Calculated properties

According to r2SCAN+D3(BJ), ordered Rb2Se0.5Te0.5 (R-3m, rhombohedral) has a volume of the conventional unit cell (hexagonal axes, 18 atoms) of 837.4 Å³ and a volume per atom of 46.52 Å³.
According to r2SCAN, AgCuAl2 (P3m1) has a unit-cell volume of 60.32 Å³, a number of atoms in the cell of 4 and a volume per atom of 15.08 Å³.
At the r2SCAN+rVV10 level, LaCuAuGe2 (I-4m2, tetragonal) shows a unit cell volume (10 atoms) of 193.6 Å³.
According to HSE06+D3, K4ZnAs2 (R-3m, rhombohedral) has a cell volume V (hexagonal axes, 21 atoms) of 718.4 Å³ and a volume per atom of 34.21 Å³.
According to HISS+SOC, Ta2Ag (P4/nmm) has a volume of the unit cell of 106.1 Å³ and a number of formula units Z of 2.
At the rMS-RPBEl level, fluorite-type AuIn2 shows a cell volume of 284.7 Å³, a number of formula units Z of 4 and a volume per atom of 23.72 Å³.
At the PBEsol level, Pb3CdSe4 (R-3m) shows a conventional cell volume (hexagonal axes, Z = 3) of 642.0 Å³.
According to BEEF-vdW, Ni2CuIn (I-4m2, tetragonal) has a volume of the conventional unit cell (Z = 2) of 109.9 Å³.